Simulation summary

We ran r²SCAN on SrSnB$_{2}$S$_{6}$ (R$\bar{3}$) and found that its maximum polar LO phonon wavenumber is 873 cm-1.
When InSeF (C2/m) is calculated with r2SCAN and r2SCAN+rVV10, the maximum polar LO phonon wavenumber is 454 cm-1.
We ran r²SCAN on BaTi$_{5}$O$_{11}$ (barium pentatitanate) (P2$_{1}$/c) and found that its maximum polar LO phonon wavenumber is 866 cm-1.
We ran r²SCAN on YSc$_{3}$O$_{6}$ (P2$_{1}$/m) and found that its maximum polar LO phonon wavenumber is 718 cm-1.
We ran r²SCAN on half-Heusler ScNiSb and found that its maximum polar LO phonon wavenumber is 265 cm-1.
When AgZnRhF$_{6}$ (P$\bar{3}$1c) is calculated with r²SCAN, the maximum polar LO phonon wavenumber is 551 cm-1.
We ran r²SCAN on AgAuF$_{6}$ (R$\bar{3}$) and found that its maximum polar LO phonon wavenumber is 590 cm-1.
When YInSe$_{3}$ (P3m1) is calculated with r2SCAN and r2SCAN+rVV10, the maximum polar LO phonon wavenumber is 266 cm-1.